{"compound": "CoRh3Te4Br4", "space_group": "R3m", "method": "HLE17", "electron effective mass m* [mₑ]": 0.96}
{"compound": "Ca3V2O8", "space_group": "R-3m", "method": "r²SCAN", "electron effective mass m* [mₑ]": 2.70}
{"compound": "monoclinic C₁₈H₈N₄O₂", "space_group": "C2/m, No. 12", "method": "r2SCAN+rVV10", "electron effective mass m* [mₑ]": 2.40}
{"compound": "orthorhombic Cs₂PdS₂", "space_group": "Immm, No. 71", "method": "SCAN", "remark": "doubtful", "electron effective mass m* [mₑ]": 1.44}